First-principles data

| Compound | Space group | Case | Functional | Remark | Result |
|---|---|---|---|---|---|
| Na2GdYO4 | I-4m2 | - | r2SCAN | - | electron effective mass 0.46 mₑ |
| Ge1 K1 Te3 V1 | P21/m | - | r²SCAN+rVV10 | - | conduction-band effective mass along b 3.3 mₑ; m_e* along a 5.6 mₑ |
| Pb6 Se4 Sn1 Te3 | Cm | neutral Se-site vacancy (site 2 of 4), 42-atom cell, chemical potentials of the pure elements | HSE06 | doubtful: it includes the strain energy of another functional's geometry | energy of formation 2.31 eV |
| In3Al2N3P2 | R3m | on the lattice of Ga3Al2N3P2 | HISS | - | N(E) within ~0.2 eV of E_F 0.050 states/eV per atom |
| Ir4 Mo5 Ni1 | P4/mmm | - | r2SCAN | - | unscreened Drude plasma frequency ħω_p 6.32 eV; lowest principal unscreened plasma frequency 4.50 eV; plasmonic quality factor −ε_1/ε_2 at 633 nm 0.09; fraction of incident sunlight absorbed by an opaque specimen 33 %; luminous transmittance of a 10 nm thick film 12 %; spectral width of the hyperbolic regime 0.00 eV |
| CdGeP2 chalcopyrite | - | - | r2SCAN | - | frequency of the highest polar LO mode 393 cm⁻¹ |
| AsS2 | C2 | - | r²SCAN+rVV10 and r²SCAN | - | C46 -4.1 GPa |
| GdRh2Si2 | I4/mmm | - | r2SCAN | - | volume scaling exponent of the magnetic moment -0.01; bulk modulus B 161 GPa |
| TaNiRhZn | F-43m | - | r2SCAN | - | fraction of incident sunlight absorbed by an opaque specimen 46 %; luminous transmittance of a 10 nm thick film 21 %; mean imaginary dielectric constant ε₂ due to interband transitions at wavelengths of 800 to 2500 nm 47 |
| Cr5 Ir6 V1 | Immm | - | r2SCAN | metallic, and in good metals electrons carry most of the heat | bulk/shear modulus ratio 1.78; speed of longitudinal sound waves 5.31 km/s; sound velocity v_T (shear mode) 3.01 km/s; mean sound velocity v_m 3.35 km/s; Debye temperature (Θ_D) 417 K; lower limit of lattice thermal conductivity 1.1 W/(m·K) |
| O6 Pb1 Zr2 | P21/c | - | HSE06 | - | computed E_g^dir 2.22 eV |
| spinel ZnAl2Se4 | - | - | r2SCAN | - | Zn RMS displacement per axis at 298 K 0.099 Å; Al RMS displacement per axis at 298 K 0.095 Å; Se RMS displacement per axis at 298 K 0.083 Å |
| C4H6Mn2O6 | P21/c | (010) surface, ending in O (out of H2O) over 2 H (out of H2O), O, C, Mn, C, HO, HO, C, Mn, C, O, H2O, H2O and O, from the bulk band edges | r²SCAN+U+rVV10 | - | valence band maximum below the vacuum level 4.87 eV |
| Ge1 Hf2 S4 Se2 | Cm | -1% [010] uniaxial strain | HSE06+D3(BJ) | - | computed bandgap 0.83 eV |
| 10H-ZnS | P63mc | Zn-on-S antisite, 2a site at (0, 0, 0.28) | r²SCAN with HSE06 band edges | - | zero-phonon line energy E_ZPL for capture of a hole by the defect with charge +1 1.74 eV; reorganization energy for hole capture by the q = +1 defect 0.56 eV; average phonon energy ⟨ħω⟩ for hole trapping at a defect of charge +1 26 meV; HR factor S, lower limit (h⁺ capture, charge state +1) 21.5; classical energy barrier for hole capture by multiphonon emission at charge +1 0.62 eV; vertical emission energy for radiative hole capture by the +1 state 1.18 eV |
| MnPS3(001)/Al4C3(0001) | - | - | r²SCAN+rVV10 | - | work of separation (WoS) 0.467 J/m2; shortest distance across the interface 2.83 Å; dipole-induced potential shift at the interface -0.0736 eV |